With DFT-r2SCAN, we obtain for Pb6S2Te3Se (space group Cm) a unit cell volume (24 atoms) of 748.9 Å³.

Calculations on In4AuAs5 (space group Imm2) with rev-vdW-DF2 yield a unit cell volume (Z = 2) of 574.3 Å³.